compound & space group & functional & remark & result \\
\hline
cubic perovskite BaTiO$_3$ & - & SCAN & - & volume of the conventional unit cell (Z = 1) 64.22 Å³ \\
Sc$_2$Fe$_2$N$_3$Cl$_3$ & P$\bar{6}$m2, hexagonal & GGA-PBE & not the ground state & volume of the conventional unit cell (Z = 1) 159.4 Å³ \\
Sc3GaN4 & P4/mmm & GGA-PBE & - & volume of the unit cell 89.47 Å³; number of formula units Z 1; volume per atom 11.18 Å³ \\
In2As2STe5 & R3m & DFT-LDA & - & cell volume (hexagonal axes) 803.9 Å³; number of formula units Z 3; volume per atom 26.80 Å³ \\